First-principles data

Ag₂AlBS₄ in I4̄ was studied in DFT-r2SCAN, where its elastic compliance sum S11 + S12 at 0 K equals 12.8 1/TPa, its s13(0 K) equals -9.20 1/TPa and its s33(0 K) equals 23.5 1/TPa.

Hf2CO in P4/mmm was studied in DFT-r2SCAN, where its RMS Fermi velocity vF,rms equals 8.44 10⁵ m/s, its ħω_p,a equals 6.89 eV, its ωp (E ∥ b) equals 6.89 eV and its c-axis plasma frequency equals 7.58 eV.

Within DFT-r2SCAN, Ti₄CuC₂ in Cmcm is found to have a modulus of elasticity in shear of 107 GPa, an E-modulus of 270 GPa, a Poisson's ratio σ of 0.26, a density of 5.24 g cm⁻³, a bulk modulus under hydrostatic loading of 184 GPa and an elastic anisotropy index Aᵁ of 0.20.

Within r2SCAN+rVV10, In(101) in contact with polar orthorhombic hafnia-structured ZrO₂(100) (remark: this method failed a lab check: a work of adhesion's change between two substrates) is found to have a reversible work per unit area to separate the interface into two free surfaces of 0.510 J/m^2, a Wad (capped at 2γ_metal) of 0.514 J/m^2 and a θc of 90.3 deg.

RbBi₂(SeO₃)F₅ in P2₁/c was studied in r2SCAN+SOC, where its magnitude of the valence-band spin splitting equals 0.00 meV, its valence-band spin-splitting constant equals 0.00 eV Å, its spin splitting of the conduction band equals 0.00 meV and its linear spin-splitting coefficient of the conduction band equals 0.00 eV Å.

Within DFT-r2SCAN, Fr₃PbHg₂F₉ in P3̄m1 is found to have an EFG asymmetry parameter η at the Pb site of 0.00.

Within DFT-r2SCAN, La₃Pd₉PtB₂ in P3̄m1 is found to have a DOS at the Fermi level (SOC included) of 0.32 per eV per atom.

Cu2AuAl2 in C2/m was studied in DFT-r2SCAN, where its Al NQCC (absolute value) equals 2.59 MHz and its highest NQR transition frequency for Al equals 0.776 MHz.